First-principles data

Formula; Symmetry; Theory; Intraband plasma frequency for a-axis polarisation [eV]; Drude plasma frequency for E ∥ b [eV]; ωp (E ∥ c) [eV]; Maximum plasma frequency over all directions [eV]
Lu2AsTe; R-3m; r2SCAN+rVV10; 4.69; 4.69; 3.24; 4.69